First-principles data

* HfZr₂B₆ (hafnium zirconium boride) (space group P6/mmm): HSE06 V/N 10 Å³/atom
* InWO4 (space group Cmmm), at 600 K: r2SCAN+U median vg (heat carriers, lowest-κ direction) 2.4 km/s, median lifetime of heat-carrying phonons along the direction of lowest thermal conductivity 7.1 ps
* magnesium orthovanadate (space group Cmce), +1.5% biaxial strain in the (100) plane, other dimensions held: GGA-PBEsol elastic strain energy 4.285 meV per atom, direction-averaged in-plane stress σip (positive for tension) 4.026 GPa
* BiSbS3 (space group C2/m): r2SCAN+rVV10 and r2SCAN ⟨ħω_LO⟩ 23 meV
* intermetallic Ag₃Zn₂In (space group Pmmn): r²SCAN 44 component of the elastic stiffness tensor in Voigt notation 31.0 GPa, 55 component of the elastic stiffness tensor in Voigt notation 30.7 GPa, 66 component of the elastic stiffness tensor in Voigt notation 36.0 GPa
* intermetallic MoRuNiAl (space group F4̄3m), on the lattice of TiRuNiAl: r2SCAN+rVV10 net magnetization 0.3 μB/atom
* BaPdNpS₃ (barium palladium neptunium sulfide) (space group P2₁/m): HSE06 calculated band gap Eg 0.0 eV
* SrCaO2 (space group P4/mmm): derived from diffusion Monte Carlo on cohesion (with LDA's fixed nodes) and from the RPA on formation and cohesion (on r2SCAN's orbitals) amount by which the random phase approximation underestimates the cohesive energy 0.21 eV atom⁻¹
* CaReN3 (space group C2/c): r²SCAN shear modulus of elasticity 37 GPa, Young's modulus of elasticity 90 GPa
* WMo₂Mn₅B₂ (tungsten molybdenum manganese boride) (space group P4/mbm): r²SCAN main component Vzz of the EFG tensor at B -0.59 ×10²¹ V/m², ηQ(B) 0.25, absolute value of eQV_zz/h at the boron nucleus 0.584 MHz, B NQR frequency ν_NQR (highest line) 0.295 MHz
* intermetallic BaLaMg₂ (space group Pmm2): r²SCAN real part of the dielectric function at 633 nm -6.1, absorptive part ε2 of the complex permittivity for 633 nm light 15
* C3H8N2O (space group P21/c): HSE06 calculated direct band gap 6.53 eV, calculated SOC-corrected band gap 6.49 eV